compound & symmetry & functional & max. atomic moment [Bohr magnetons] & μ_0M_s [T] & modulus of the electron spin polarization P(E$_F$) [%] & energy by which FM order is favored over the best competing order [meV per magnetic atom] \\
\hline
Cu$_2$Ge$_2$MoTe$_5$ & P-1 & r²SCAN+rVV10 & 1.31 & 0.00 & 0.00 & -40 \\